DFT results

When PbB2Se4 (I422) is calculated with a calculation of effective masses (r²SCAN on HSE06's structure, without spin-orbit coupling), the splitting between the spin-up and spin-down conduction band minima is 0.00 eV, the CB to CB+1 separation ΔE at the CBM k-point is 0.55 eV, the minimum energy spacing between the highest and second-highest valence bands near the band edge is 0.29 eV, the hole effective mass in the lightest direction is 0.45 mₑ, the m_h* along the heaviest direction is 0.76 mₑ and the abs(E_v↑ − E_v↓) is 0.00 eV.